Computed values

fcc calcium [Fm$\bar{3}$m] | GGA-PBEsol | unit cell dimension a 5.456 Å | density 1.639 g/cc | mean nearest-neighbor separation 3.858 Å | mean nearest-neighbour (NN) distance of calcium for a coordination number of 12 3.858 Å [observed: a = 5.58 Å, density 1550 kg/m³ (α fcc, 298 K)]
YGaN$_2$ [P3m1] | GGA-PBEsol | unit cell dimension a 3.519 Å | cell length c 5.450 Å | density 5.302 g/cc | mean nearest-neighbor separation 2.020 Å | min. N–1NN distance 1.916 Å | maximum first-shell bond length around nitrogen 2.309 Å